| Compound | Symmetry | Method | Remark | Result |
|---|---|---|---|---|
| Ga2GeHf6 | P4/mmm, No. 123 | MACE-MPA-0 (machine-learned potential) | - | unit cell volume 195.7 Å³; number of formula units Z 1 |
| Zn6Ti13O32 | P2/m | HSE | - | unit cell volume 549.3 Å³; number of atoms in the cell 51 |
| ordered Cd0.875Hg0.125S | P3m1, No. 156 | Stillinger-Weber (force field) | - | volume of the conventional unit cell 397.9 Å³; number of atoms in the cell 16; volume per atom 24.87 Å³ |
| AlGa2In3P6 | C222, No. 21 | GGA-PBEsol | - | volume of the conventional unit cell (24 atoms) 544.3 Å³ |
| neodymium nitride | Fm-3m, No. 225 | BLYP | - | unit cell volume (Z = 4) 143.0 Å³ |
| olivine-type lithium manganese arsenate | - | r²SCAN | not the ground state | conventional cell volume (Z = 4) 323.3 Å³ |
| cadmium metasilicate | P-1, No. 2 | r²SCAN | - | unit cell volume 381.6 Å³; number of atoms in the cell 30 |
| Li5SiN3 | C2/m | GGA-PBE | - | unit cell volume 319.3 Å³; number of formula units Z 4; volume per atom 8.870 Å³ |
| In5AlAs6 | P3m1 | PET-MAD-S 1.6+D3(BJ) (machine-learned potential) | - | unit cell volume 324.4 Å³; number of atoms in the cell 12 |
| AuCu3 | R-3m, No. 166 | r²SCAN+D4 | - | volume of the unit cell (hexagonal axes, 12 atoms) 154.4 Å³ |
| gallium-II | I-43d, No. 220 | PET-OMat-S (machine-learned potential) | - | volume of the unit cell (12 atoms) 228.6 Å³ |
| Cu4InSb | F-43m | vdW-DF-cx | - | conventional cell volume (24 atoms) 370.7 Å³; volume per atom 15.45 Å³ |
| CuPdSb2Sr | I-4m2, No. 119 | r²SCAN | - | unit cell volume (10 atoms) 232.8 Å³; volume per atom 23.28 Å³ |
| AsCu3S4 | Amm2, No. 38 | r²SCAN | - | unit cell volume 294.6 Å³; number of formula units Z 2 |
| L21 Co2FeGa | - | OFR2 | - | unit-cell volume 179.7 Å³; number of formula units Z 4 |
| MnVO4 | P2/c | r²SCAN+U | - | unit cell volume 118.1 Å³; number of atoms in the cell 12; volume per atom 9.840 Å³ |
| AlCuZr2 | P4/mmm, No. 123 | SevenNet-l3i5 (machine-learned potential) | - | unit cell volume (4 atoms) 74.11 Å³; volume per atom 18.53 Å³ |
| Ac2CaCoO6 | P2_1/c, No. 14 | r²SCAN+U | - | cell volume 266.6 Å³; number of formula units Z 2; volume per atom 13.33 Å³ |
| GePtTe | P2_13, No. 198 | r²SCAN+SOC | - | volume of the unit cell 249.2 Å³; number of formula units Z 4 |
| aluminum antimonide | - | LAK | - | cell volume V 246.2 Å³; number of atoms in the cell 8 |
| Cd4Hg2S3Se3 | P3m1, No. 156 | GGA-PBEsol | - | volume of the conventional unit cell (12 atoms) 320.8 Å³ |
| MnP-type platinum silicide | - | GGA-PBE | - | volume of the unit cell 122.9 Å³; number of formula units Z 4; volume per atom 15.37 Å³ |
| boron nitride | P-6m2, No. 187 | rev-vdW-DF2 | - | cell volume 35.36 Å³; number of atoms in the cell 4 |
| PbTeY2 | I4_1/amd, No. 141 | r²SCAN+rVV10 | - | volume of the conventional unit cell (16 atoms) 480.2 Å³ |